Computed values

| Formula | Space group | Theory | Remark | Total magnetic moment [μB/formula unit] |
|---|---|---|---|---|
| rhombohedral NiO | R$\bar{3}$m | revTPSS | - | 0.00 |
| trigonal In$_{2}$S$_{3}$ | P$\bar{3}$1m | r²SCAN+rVV10 | - | 0.00 |
| Mn2NiZnAl4 | Pmmm | r²SCAN | another spin order may be lower | 5.60 |
| monoclinic P$_{6}$Si$_{4}$Sr$_{3}$ | P2$_{1}$/m | r²SCAN | - | 0.00 |
| DyNiSn | Pnma | r²SCAN | 4f moments left out | 0.00 |
| tetragonal Mo$_{2}$N$_{2}$V | I4/mmm | PBE | - | 0.00 |
| tetragonal Mg$_{4}$SSe$_{3}$ | I$\bar{4}$2m | r²SCAN+rVV10 | - | 0.00 |
| tetragonal Ag$_{2}$GeTe$_{4}$Zn | I$\bar{4}$ | r²SCAN | - | 0.00 |
| cubic AlF$_{6}$Li$_{3}$ | Fm$\bar{3}$m | r²SCAN+rVV10 | - | 0.00 |
| triclinic Ca$_{4}$CrIrO$_{12}$V$_{2}$ | P$\bar{1}$ | r²SCAN+U | - | 0.00 |
| monoclinic Na$_{2}$NbO$_{4}$Rb | P2$_{1}$/m | r²SCAN | - | 0.00 |
| Ru3Rh3Co | R3m | r²SCAN | another spin order may be lower | 2.60 |
| La2PbBi | Pmmn | r²SCAN+rVV10 | - | 0.00 |
| cubic CaF$_{6}$U | Fm$\bar{3}$m | r²SCAN+U | - | 2.0 |
| hexagonal FeMnO$_{6}$Sr$_{2}$ | P$\bar{6}$m2 | r²SCAN+U | the magnetic order is undecided | 7.0 |
| CsCl-type CoTi | - | PBE | - | 0.80 |
| rhombohedral Er$_{2}$SbSe | R$\bar{3}$m | HSE06 | another spin order may be lower | 6.04 |
| cubic BaKNbO$_{6}$Sn | F$\bar{4}$3m | r²SCAN | - | 0.00 |
| orthorhombic CoF$_{6}$Pb$_{2}$ | Cmce | r²SCAN | another spin order may be lower | 3.00 |
| monoclinic O$_{7}$P$_{2}$V | C2/c | r²SCAN+U | the magnetic order is undecided | 0.00 |
| monoclinic CrF$_{6}$Sr | C2/m | r²SCAN+U | - | 2.0 |
| tetragonal Be$_{4}$CrH$_{4}$ | I4/mmm | PBEsol | - | 0.00 |
| BiBeNiO4 | Pnma | r²SCAN+U | - | 1.00 |
| cubic FrH | Fm$\bar{3}$m | r²SCAN | - | 0.00 |